compound  space group  method  remark  total magnetic moment [μB per formula unit]
TaVO4  Cmmm, No. 65  GGA-PBEsol  not the ground state  0.00
Te2O5 (tellurium pentoxide)  P21, No. 4  r²SCANh  -  0.00